Formula & Symmetry & System & Method & Result \\
\hline
M-YTaO$_{4}$ & C2/c & absolute temperature 300 K & r2SCAN meta-GGA & upper cut-off frequency enclosing 50% of the integrated spectral thermal conductivity κ(ω) 70 cm⁻¹; upper cut-off frequency enclosing 90% of the integrated spectral thermal conductivity κ(ω) 301 cm⁻¹ \\
Fe2Co13 & P-1 & (120) surface, ending in Fe2Co13 over Fe2Co13 & r2SCAN meta-GGA & scalar surface stress ½ Tr f (positive if tensile) 2.8 N/m \\